When Ga₃AlO₄ (No. 5) is calculated with r2SCAN+D3(BJ)-ATM, the unit-cell volume is 209.7 Å³ and the number of formula units Z is 2.

When Cu₆Te₃Se (No. 146) is calculated with MACE-MPA-0 (machine-learned potential), the unit-cell volume (hexagonal axes) is 590.5 Å³ and the number of atoms in the cell is 30.